Calculated properties

According to AM05, ordered InP₀.₂₅As₀.₂₅Sb₀.₅ (space group Amm2) has a unit-cell volume of 500.5 Å³ and a number of atoms in the cell of 16.
According to DFT (LDA), Ni₂PdW (space group I-4m2) has a unit-cell volume (Z = 2) of 98.39 Å³.
According to DFT-PBE, cubic perovskite potassium nickel trifluoride has a unit-cell volume (Z = 1) of 66.73 Å³.
According to MACE-MPA-0 (machine-learned potential), Al₂In₃PSb₄ (space group R3m) has a unit-cell volume (hexagonal axes) of 941.5 Å³ and a number of formula units Z of 3.
According to rev-vdW-DF2, ordered RuGe₀.₅Si₀.₅ (space group Fm-3m) has a unit-cell volume of 214.6 Å³ and a number of atoms in the cell of 16.
According to DFT-HSE06, 2H-silicon carbide has a unit-cell volume (Z = 2) of 41.14 Å³.
According to DFT-PBEsol, ScFeC2 (space group Amm2) has a unit-cell volume (Z = 2) of 82.18 Å³ and a volume per atom of 10.27 Å³.
According to SevenNet-0 (machine-learned potential), HfN₂Nb (space group P-6m2) has a unit-cell volume of 45.02 Å³ and a number of formula units Z of 1.
At the DFT (LDA) level, CMo₄NSi₂ (space group P-3m1) shows a unit-cell volume (8 atoms) of 98.46 Å³.
At the DFT-HSE06 level, BeIn₂S₄ (space group I-42m) shows a unit-cell volume of 319.8 Å³ and a number of formula units Z of 2.
According to DFT-r2SCAN, LaLi₃P₂ (space group P-3m1) has a unit-cell volume of 106.6 Å³ and a number of formula units Z of 1.
At the DFT-HSE06 level, AuV₂ (space group Fmmm) shows a unit-cell volume (12 atoms) of 173.2 Å³.
At the DFT-PBEsol level, MgS₃TeZn₃ (space group P3m1) shows a unit-cell volume of 176.9 Å³, a number of formula units Z of 1 and a volume per atom of 22.12 Å³.
At the SevenNet-0 (machine-learned potential) level, MgO₆Sn₂Zn (space group R3) shows a unit-cell volume (hexagonal axes) of 354.8 Å³ and a number of formula units Z of 3.
At the DFT-PBE level, hcp platinum (space group P6₃/mmc) shows a unit-cell volume (2 atoms) of 31.45 Å³.
According to DFT-r2SCAN, Ga3AlSb4 (space group Amm2) has a unit-cell volume of 464.1 Å³ and a number of atoms in the cell of 16.
At the DFT-PBEsol level, Cl₅K₂P (space group I4mm) shows a unit-cell volume (Z = 2) of 439.5 Å³ and a volume per atom of 27.47 Å³.
At the DFT-PBEsol level, AgAsSSe (space group R3m) shows a unit-cell volume (hexagonal axes, Z = 3) of 232.2 Å³.
At the DFT-r2SCAN level, CuGa₄Mg₅ (space group P4/mmm) shows a unit-cell volume (10 atoms) of 178.8 Å³.
According to DFT-PBEsol, Hg2Zn3S2Se3 (space group Imm2) has a unit-cell volume of 468.1 Å³, a number of atoms in the cell of 20 and a volume per atom of 23.41 Å³.
At the DFT-r2SCAN level, Hf₁₂N₇Ti (space group R-3) shows a unit-cell volume (hexagonal axes, Z = 3) of 888.6 Å³.
According to r2SCAN+D3(BJ)-ATM, corundum-type vanadium sesquioxide (space group R-3c) has a unit-cell volume (hexagonal axes) of 298.2 Å³, a number of formula units Z of 6 and a volume per atom of 9.940 Å³.
At the DFT-r2SCAN level, HfTi2N3 (space group P-3m1) shows a unit-cell volume (Z = 1) of 61.46 Å³.
At the r2SCAN+rVV10 level, Cu₂S₃Si (space group Cmc2₁) shows a unit-cell volume of 414.0 Å³ and a number of formula units Z of 4.